DFT results

r2SCAN predicts that V8Cr2Mn in C2/m, no. 12 has a magnitude of the Mn quadrupole coupling constant of 2.99 MHz and a frequency of the uppermost Mn NQR line of 0.814 MHz.
r2SCAN predicts that BaYZn4 in P6/mmm, no. 191 has a Drude plasma energy ħΩ_p of 3.12 eV, a Fermi velocity v_F (rms) of 3.58 ×10⁵ m/s, a ρλ of 24.3 ×10⁻¹⁶ Ω m², a lowest plasma frequency ω_p of 1.42 eV, a maximum plasma energy ħω_p of 3.69 eV and a resistivity × MFP along the best axis of 18.3 ×10⁻¹⁶ Ω m².
TASK predicts that Li9NTe3 in Pm-3m, no. 221 has a calculated minimum direct energy gap of 3.184 eV.
r2SCAN gives Rh2HfGa in I4/mmm, no. 139 an average interband ε₂ between 800 and 2500 nm of 14.